Computed values

V2Re [P-3m1, No. 164] by r2SCAN => volume of the conventional unit cell 40.80 Å³, number of atoms in the cell 3, volume per atom 13.60 Å³
Ga4TeS3 [P3m1, No. 156] by PET-OMat-S+D3(BJ) (machine-learned potential) => volume of the conventional unit cell 187.3 Å³, number of formula units Z 1
IrGaGe [F-43m, No. 216] by HISS => volume of the conventional unit cell (12 atoms) 200.6 Å³, volume per atom 16.72 Å³
GaAl3As2Sb2 [P3m1] by MS1 => volume of the conventional unit cell 211.4 Å³, number of formula units Z 1
Ca3Mg6Sb2PAs3 [P31m, No. 157] by HSE06 => volume of the conventional unit cell 370.5 Å³, number of formula units Z 1, volume per atom 24.70 Å³
SrH2 [Fm-3m, No. 225] by PBE => volume of the conventional unit cell 202.8 Å³, number of atoms in the cell 12, volume per atom 16.90 Å³
HfNiSb [Pmma] by rVV10 => volume of the conventional unit cell (Z = 2) 129.4 Å³, volume per atom 21.57 Å³
stishovite (SiO2) [P42/mnm, No. 136] by PBEsol => volume of the conventional unit cell (Z = 2) 47.20 Å³
Al6As5P [P31m, No. 157] by PET-MAD-S 1.6 (machine-learned potential) => volume of the conventional unit cell (12 atoms) 270.5 Å³
NaH2BS3O12 [C2] by r2SCAN+rVV10 => volume of the conventional unit cell 540.4 Å³, number of formula units Z 2
AlB2-type YB2 by r2SCAN => volume of the conventional unit cell 36.44 Å³, number of formula units Z 1, volume per atom 12.15 Å³
ordered Mg0.25Zn0.75S [P3m1, No. 156] by PBE => volume of the conventional unit cell 170.2 Å³, number of atoms in the cell 8, volume per atom 21.28 Å³